Simulation summary

According to N12, the point defect Cl_Te (site 7 of 8) in Zn5Cd3Te8 (#1) (1 in every 16 substituted) (remark: doubtful: it includes the strain energy of another functional's geometry) has a ΔE_sub of 0.5 eV.
At the GGA-PBEsol level, the point defect Sn_Ga in GaIr2Y5 (#69) (1 in every 4 substituted) shows a ΔE_sub of -0.7 eV.